DFT results

crystal & symmetry & functional & remark & result \\
\hline
RuAsP & P2/m & r2SCAN & - & net moment per formula unit 0.00 μB \\
Hf-Mn-Zn compound HfMn$_{2}$Zn$_{3}$ & P4/mmm & HSEsol & not the ground state & magnetic moment 8.45 μB/formula unit \\
Re$_{2}$ThSiC & Cmcm & r2SCAN & - & total magnetic moment 0.00 μB per formula unit \\
Ga$_{2}$MgLuSrSe$_{6}$F & P312 & r2SCAN+rVV10 & - & total magnetic moment per formula unit 0.00 μB \\
cesium copper cadmium sulfide Cs$_{4}$Cu$_{2}$Cd$_{5}$S$_{8}$ & C2 & r2SCAN & - & magnetic moment 0.00 μB per formula unit \\
Sc-Fe-Al compound Sc$_{2}$Fe$_{3}$Al & P6$_{3}$/mmc & PBEsol & other calculations of this phase find no net moment & total spin moment per formula unit 3.22 μB \\
calcite-type FeBO$_{3}$ & R-3c & PBEsol & - & magnetic moment 0.00 μB/formula unit \\
Ca$_{6}$Zr$_{7}$TiB$_{14}$O$_{42}$ & R-3 & r2SCAN & the magnetic order is undecided & net magnetic moment 2.00 μB per formula unit \\
monoclinic FePO$_{4}$ & P2$_{1}$/c & r2SCAN+U & - & magnetic moment 0.00 μB/formula unit \\
Mg5Sb4O15 & P1 & r2SCAN & - & total magnetization per formula unit 0.00 μB \\
magnesium manganese gallium carbide MgMn$_{4}$GaC$_{2}$ & P-6m2 & r2SCAN & - & net moment per formula unit 0.00 μB \\
Ag$_3$Cl$_6$Ru & P2$_1$/c, no. 14 & r2SCAN+rVV10 & - & magnetic moment per formula unit 0.00 μB \\
radium iridium platinum oxide RaIrPtO$_{6}$ & P312 & mBEEF & another spin order may be lower & magnetic moment 2.92 μB per formula unit \\
nickel palladium zinc selenide Ni$_{4}$Pd$_{11}$ZnSe$_{2}$ & Pmmm & r2SCAN & the magnetic order is undecided & total magnetic moment per formula unit 0.00 μB \\
rubidium manganese iron sulfide RbMnFeS$_{3}$ & C222$_{1}$ & r2SCAN+rVV10 & - & total magnetic moment 0.00 μB/formula unit \\
CaCu3O4 & Pm-3n & HSE06 & - & total magnetic moment 0.00 μB per formula unit \\
rubidium nickel fluoride Rb$_{2}$NiF$_{5}$ & P4/mmm & r2SCAN+U & - & total spin moment 0.00 μB per formula unit \\
LiCrTiO4 & Imma & r2SCAN & - & total magnetic moment 0.00 μB/formula unit \\
Ti2P & P-62m & r2SCAN & - & total magnetic moment 0.00 μB/formula unit \\
NaNi3O6 & Cm & r2SCAN & the magnetic order is undecided & magnetic moment 1.0 μB per formula unit \\
lithium strontium iron nitride Li$_{3}$Sr$_{3}$Fe$_{4}$N$_{6}$ & P1 & PBE & - & net moment 0.29 μB/formula unit \\
Ga-Al compound GaAl & P3m1 & r2SCAN & - & net magnetic moment 0.00 μB per formula unit \\
Be$_{2}$Si$_{3}$CN$_{4}$ & P2$_{1}$ & HSE06 & - & net magnetic moment 0.00 μB/formula unit \\
CuFeO$_{5}$P & Pnma & r2SCAN+U & - & magnetic moment 0.00 μB/formula unit \\